Calculated properties

Q: What does r2SCAN+rVV10 give for K5CoPoO2 [P4/mmm, tetragonal]?
A: The m_h (∥ ab) is 16 m0.